crystal  symmetry  theory  cell volume V (Z = 4) [Å³]
Sr₄Nb₂O₉  P2₁/c  hybrid DFT (HSE06)  863.4